Simulation summary

| Crystal | Symmetry | Case | Functional | Remark | Result |
|---|---|---|---|---|---|
| SrY2O4 (strontium yttrate) | Cmcm | substitutional Zr on the Y site (ZrY) | r²SCAN with HSE06 band edges | further charges may be stable | zero phonon line (hole capture at charge 0) 4.08 eV; relaxation energy (hole capture at charge 0) 0.93 eV; mean phonon energy (hole capture at charge 0) 58 meV; lower bound on the Huang Rhys factor (hole capture at charge 0) 16.0; classical barrier to nonradiative capture (hole capture at charge 0) 2.67 eV; emission peak if radiative (hole capture at charge 0) 3.15 eV |
| Al2Ga2As2O9 | Pbam | substitutional F on the O site (FO), 2c (0, 0.5, 0) | r²SCAN with HSE06 band edges | - | zero phonon line (hole capture at charge -1) 3.49 eV; relaxation energy (hole capture at charge -1) 2.11 eV; emission peak if radiative (hole capture at charge -1) 1.38 eV; emission width at 300 K (hole capture at charge -1) 0.82 eV |
| CuInGeSe4 | I-4 | Sb on Ge's site | r²SCAN+rVV10 with HSE06 band edges | - | zero phonon line (hole capture at charge -1) 0.90 eV; relaxation energy (hole capture at charge -1) 0.30 eV; mean phonon energy (hole capture at charge -1) 12 meV; lower bound on the Huang Rhys factor (hole capture at charge -1) 25.2; classical barrier to nonradiative capture (hole capture at charge -1) 0.31 eV; emission peak if radiative (hole capture at charge -1) 0.60 eV |
| GaNbO4 (gallium orthoniobate) | C2/m | substitutional Cl on the O site (ClO), 4i site at (0.14, 0, 0.02) | r²SCAN with HSE06 band edges | further charges may be stable | zero phonon line (hole capture at charge 0) 4.01 eV; relaxation energy (hole capture at charge 0) 0.69 eV; mean phonon energy (hole capture at charge 0) 91 meV; classical barrier to nonradiative capture (hole capture at charge 0) 3.95 eV; emission peak if radiative (hole capture at charge 0) 3.31 eV; emission width at 300 K (hole capture at charge 0) 0.61 eV |
| Zn2OS | I-42d | Li on Zn's site | r²SCAN with HSE06 band edges | further charges may be stable | zero phonon line (electron capture at charge 0) 1.94 eV; relaxation energy (electron capture at charge 0) 0.68 eV; mean phonon energy (electron capture at charge 0) 35 meV; lower bound on the Huang Rhys factor (electron capture at charge 0) 19.2; classical barrier to nonradiative capture (electron capture at charge 0) 0.58 eV; emission peak if radiative (electron capture at charge 0) 1.26 eV |
| Na2PtSe2 | Cmc21 | interstitial H | r²SCAN with HSE06 band edges | - | zero phonon line (hole capture at charge 0) 1.13 eV; relaxation energy (hole capture at charge 0) 1.03 eV |
| C15H10CdO6 | P2/c | substitutional N on the O site (NO), on the 4g position, fractional coordinates 0.07, 0.16, 0.97 | r²SCAN+rVV10 with HSE06 band edges | - | zero phonon line (hole capture at charge -1) 1.74 eV; classical barrier to nonradiative capture (hole capture at charge -1) 0.05 eV |
| Sn8Ba13Si6As22 | I-42m | substitutional In on the Sn site (InSn) | r²SCAN+rVV10 with HSE06 band edges | further charges may be stable | zero phonon line (electron capture at charge 0) 0.74 eV; relaxation energy (electron capture at charge 0) 0.25 eV; mean phonon energy (electron capture at charge 0) 18 meV; lower bound on the Huang Rhys factor (electron capture at charge 0) 14.0; classical barrier to nonradiative capture (electron capture at charge 0) 0.24 eV; emission peak if radiative (electron capture at charge 0) 0.49 eV |